Calculated properties

When trigonal AgAu2Cu9 (space group P-3m1, No. 164) is calculated with MACE-MPA-0 (machine-learned potential), the c44 is 39.10 GPa, the Poisson's ratio νH in the Hill approximation is 0.343, the aggregate compressional wave velocity VP is 4.164 km/s, the speed of sound (shear waves, polycrystal) is 2.037 km/s and the Debye temperature from elastic constants is 285.5 K.

We ran r2SCAN+SOC on a monoclinic Hf8C2N3(100) slab (space group C2/m, No. 12) (10.5 Å film) and found that its workfunction is 4.88 eV.

We ran rVV10 on monoclinic selenious anhydride (SeO2) (space group C2/c, No. 15) and found that its lowest zone-center optical phonon frequency (negative if imaginary) is 86.89 cm⁻¹.

We ran r2SCAN+D3(BJ) on Cu6GaSb (space group Pmm2) (at 5 GPa) and found that its density of states within about 0.2 eV of the Fermi energy is 0.252 states/eV per atom.

When rhombohedral Sc4AgGa2Al (space group R-3m, No. 166) is calculated with r2SCAN meta-GGA, the mean atomic volume is 19.2 A^3/atom.

When orthorhombic ZnBeSiO4 (space group I212121, No. 24) is calculated with HSE06 hybrid DFT, the mean atomic volume is 9.6 A^3/atom.

We ran r2SCAN meta-GGA on monoclinic Ca4Au5Zn3 (space group Pm, No. 6) (remark: metallic, and in good metals electrons carry most of the heat) and found that its K/μ is 3.57, its longitudinal wave velocity is 3.31 km/s, its shear-wave speed cs is 1.49 km/s, its average acoustic velocity is 1.68 km/s, its Debye temperature is 180 K and its κL,min is 0.45 W/mK.

We ran r2SCAN+U on cubic Ra2BiFeO6 (space group Fm-3m, No. 225) and found that its energy above the convex hull is 0.0 meV atom⁻¹, its density ρ is 9.20 g/cm^3 and its formation enthalpy with spin-orbit coupling is -2.039 eV atom⁻¹.

When monoclinic Rb3La2PaSe6 (space group C2/m, No. 12) is calculated with HSE06 hybrid DFT, the calculated electronic band gap is 0.00 eV.

We ran r2SCAN+U on Cs3AcNp2O9 (space group P-3m1) and found that its electric field gradient Vzz at Ac is -8.42 ×10²¹ V/m² and its (Vxx − Vyy)/Vzz at the Ac site is 0.00.

We ran HSE06 + spin-orbit coupling on mobile electrons in orthorhombic La4O4Se3 (space group Amm2, No. 38) and found that its largest ratio of power factor to scattering time at room temperature with a thermopower of at least 100 μV/K in magnitude is 13 ×10¹⁰ W/(m K² s).

We ran r2SCAN meta-GGA on Cs3NaIrO6 (space group R-3c) and found that its energy offset ΔE to the next same-spin valence band is 0.69 eV.

We ran r2SCAN with HSE06 band edges on a Ti-site vacancy (V_{Ti}) in tetragonal Sr2TiO3F2 (space group P4/nmm, No. 129) and found that its (-/2-) thermodynamic transition level above the valence band edge is 1.61 eV, its (-/2-) thermodynamic transition level below the conduction band edge is 2.35 eV, its (2-/3-) thermodynamic transition level above the valence band edge is 2.13 eV, its (2-/3-) thermodynamic transition level below the conduction band edge is 1.83 eV, its (3-/4-) thermodynamic transition level above the valence band edge is 3.00 eV and its (3-/4-) thermodynamic transition level below the conduction band edge is 0.96 eV.

When Ti4ZnC3 (space group P63/mmc) is calculated with r2SCAN meta-GGA, the mean atomic volume is 12.0 A^3/atom.

When tetragonal TiPd2Au (space group P4/mmm, No. 123) is calculated with r2SCAN meta-GGA, the 450 nm reflectance is 60 %, the 550 nm reflectance is 52 %, the 633 nm reflectance is 57 % and the 650 nm reflectance is 56 %.

We ran r2SCAN meta-GGA on trigonal Y3SbS2 (space group P-3m1, No. 164) and found that its S 3p-band center vs. EF (occupied states) is -5.47 eV.